Calculated properties

## GeSb2Te4 [R3m, rhombohedral], conduction electrons
HSE06+SOC results
maximum S²σ/τ at 600 K for abs(S) ≥ 100 μV/K: 29 ×10¹⁰ W/(m K² s)